Calculated properties

When the manganese nickel silicide Mn2Ni3Si (P6_3/mmc) is calculated with DFT (r2SCAN), the unscreened Drude plasma energy is 2.60 eV, the lowest unscreened intraband plasma energy over electric-field directions is 2.50 eV, the position of the lowest plasmon resonance is 18.39 eV, the LSPR quality factor −ε′/ε″ (λ = 633 nm) is 0.34, the absorptance averaged over the solar spectrum in the opaque limit is 39 % and the visible light transmittance of a 10 nm film is 23 %.

We ran DFT (r2SCAN) on the radium strontium tin oxide Ra3SrSn2O6 (P-3m1) and found that its electron effective mass in the ab plane is 0.49 m0 and its m_e* along c is 1.9 m0.

We ran DFT (r2SCAN) on a-Zr65Cu35 (at.%) (remark: a learned potential made the glass) and found that its harmonic phonon specific heat at 500 K is 0.301 kJ/(kg K) and its harmonic phonon specific heat at 600 K is 0.302 kJ/(kg K).

We ran DFT (r2SCAN) on a self-trapped hole in Ag2ZnGeSe4 (I-4) (remark: no self-trapped carrier was found) and found that its trapping energy E_trap is 0.00 eV.

We ran PBEsol+SOC on the platinum zinc phosphide Pt5ZnP (P4/mmm) and found that its plasma frequency along the a axis is 3.8 eV and its plasma energy along the c axis is 3.6 eV.

When the scandium indium chromium sulfide ScIn2CrS6 (R3) is calculated with r2SCAN and PBEsol+U, the frequency ω of the strongest infrared-active mode is 290 cm-1, the IR intensity of the most intense mode is 1856 km/mol, the IR intensity summed over all modes is 6336 km/mol and the highest infrared-active longitudinal optical mode frequency is 361 cm-1.

We ran BKS (force field) on SiO2 (P212121) (-1% biaxial strain in the (010) plane) and found that its strain energy E_s is 0.463 meV atom⁻¹ and its half-trace of the in-plane stress tensor (compression negative) is -0.599 GPa.

When Ga2Ge2SeS (P3m1) is calculated with r2SCAN+D4, the modulus of rigidity (G) is 24 GPa and the E-modulus is 60 GPa.

When the lanthanum silver gold germanide LaAgAuGe2 (I-4m2) is calculated with DFT (r2SCAN), the cell volume per atom is 20.9 A^3/atom.

We ran r2SCAN+rVV10 on K2PbMoWO8 (R3m) (remark: doubtful: it includes the strain energy of another functional's geometry) and found that its formation energy referenced to the R-3m phases of K2PbMo2O8 and K2PbW2O8 is 0.113 meV atom⁻¹.

We ran DFT (r2SCAN) on Ba3(BO3)As (P63/mmc) and found that its phonon-induced slope of E_g(T) at room temperature without thermal expansion is -0.43 meV/K, its electron-phonon zero-point renormalization of the band gap (fixed lattice) is -178 meV and its electron-phonon renormalization of the band gap at room temperature (fixed lattice) is -258 meV.

We ran HSE06+SOC on Bi2Sb2S3 (R-3m) and found that its Seebeck coefficient S_a of the undoped material at room temperature is -25 μV K⁻¹, its Seebeck coefficient S_a of the undoped material at 600 K is -22 μV K⁻¹, its Seebeck coefficient S_a of the undoped material at 900 K is -33 μV K⁻¹, its intrinsic Seebeck coefficient along the c axis at 600 K is -16 μV K⁻¹ and its intrinsic Seebeck coefficient along the c axis at 900 K is -48 μV K⁻¹.

When TiSi3C4 (R3m) (at 8 GPa) is calculated with GFN1-xTB (tight binding), the cell volume per atom is 10.9 A^3/atom.

When the yttrium selenide Y3Se4 (I4/mmm) is calculated with r2SCAN+rVV10, the ⟨q_Bader⟩(Y) is 1.86 e and the ⟨q_Bader⟩(Se) is -1.40 e.

We ran DFT (r2SCAN) on intermetallic In2Ga4Sn (Cmmm) and found that its Drude plasma frequency is 8.63 eV, its rms Fermi velocity ⟨v_F²⟩^(1/2) is 12.3 ×10⁵ m/s, its product of resistivity and mean free path is 8.66 ×10⁻¹⁶ Ω m², its minimum plasma frequency is 7.45 eV, its plasma frequency along the direction where it is highest is 9.38 eV and its product of bulk resistivity and mean free path (ρ_0λ) along the optimal axis is 7.49 ×10⁻¹⁶ Ω m².

When intermetallic BaRhIn (P2_1/c) is calculated with DFT (r2SCAN), the density of electronic states at ε_F is 0.50 per eV per atom.